Simulation summary

- Zr2RuPdBi2 in I-42d: r²SCAN bulk modulus 126 GPa
- Na2Pd2USe4 in C2/m: r²SCAN magnetic moment 0.00 μB per atom